Compound, Space group, Method, Remark, Result
V₅F₁₂, No. 3, r2SCAN+U, -, volume of the conventional unit cell 206.9 Å³; number of formula units Z 1
Sr₃Ti₂HfO₉, No. 123, DFT-LDA, -, volume of the conventional unit cell (Z = 1) 182.3 Å³
BaPtSi₃, No. 107, WC, -, volume of the conventional unit cell 194.3 Å³; number of atoms in the cell 10; volume per atom 19.43 Å³
Sc₂Ta₂GaAs, No. 22, MACE-MPA-0 (machine-learned potential), -, volume of the conventional unit cell (24 atoms) 430.6 Å³
Tb₂PtAl₆Si₄, No. 166, DFT (r2SCAN), -, "volume of the conventional unit cell (hexagonal axes, Z = 3) 759.7 Å³"
CaBi2SiO6, Pna21, DFT (r2SCAN), -, volume of the conventional unit cell 577.6 Å³; number of formula units Z 4; volume per atom 14.44 Å³
CuGeO3, R-3, r2SCAN+U, -, "volume of the conventional unit cell (hexagonal axes, Z = 18) 1539 Å³; volume per atom 17.10 Å³"
LiAgSnSbAs, No. 25, WC, -, volume of the conventional unit cell 123.2 Å³; number of formula units Z 1
PdTeSe, No. 156, r2SCAN+SOC, -, volume of the conventional unit cell (Z = 1) 67.76 Å³
Pd₂LiBi, No. 221, DFT (PBEsol), -, volume of the conventional unit cell 266.3 Å³; number of formula units Z 4; volume per atom 16.64 Å³
Y₃La₃Ta₂O₁₄, No. 5, MACE-MPA-0 (machine-learned potential), -, volume of the conventional unit cell (Z = 2) 642.2 Å³
TaW, No. 221, DFT (PBE), -, volume of the conventional unit cell 34.11 Å³; number of formula units Z 1
Li₄H₁₆PN₃C₄O₁₂, No. 1, rVV10, doubtful: it relaxed to a cell whose proportions differ from the given one's by over 8%, volume of the conventional unit cell 363.7 Å³; number of atoms in the cell 40; volume per atom 9.092 Å³
Pt₃Sn₄, No. 12, PET-OMat-S (machine-learned potential), -, volume of the conventional unit cell (Z = 2) 300.9 Å³; volume per atom 21.49 Å³
LiCoAlF₆, No. 146, r2SCAN+U, -, "volume of the conventional unit cell (hexagonal axes, 27 atoms) 288.6 Å³"
Sc₃NiCu₂, No. 65, CHGNet 0.3.0 (machine-learned potential), -, volume of the conventional unit cell 203.0 Å³; number of formula units Z 2
VMo₂PtTe₈, No. 10, r2SCAN+rVV10, -, volume of the conventional unit cell 319.4 Å³; number of formula units Z 1
Sr₂Pd₄AlGe₃, No. 115, DFT (r2SCAN), -, volume of the conventional unit cell (10 atoms) 197.1 Å³
RbO₃Cl, No. 160, DFT (PBEsol), -, "volume of the conventional unit cell (hexagonal axes, 15 atoms) 259.0 Å³; volume per atom 17.27 Å³"
Be8HfZr3, Fmmm, r2SCAN+SOC, -, volume of the conventional unit cell (48 atoms) 647.5 Å³
PtAl₄, No. 68, PET-OMat-S (machine-learned potential), -, volume of the conventional unit cell 356.9 Å³; number of atoms in the cell 20; volume per atom 17.85 Å³
Ta3Pt4C, P4/nmm, DFT (r2SCAN), -, volume of the conventional unit cell (80 atoms) 1196 Å³
OsGe₂, No. 12, optB86b-vdW, -, volume of the conventional unit cell (Z = 4) 189.8 Å³
CaCrF₅, No. 15, r2SCAN+U, -, volume of the conventional unit cell (Z = 4) 395.6 Å³; volume per atom 14.13 Å³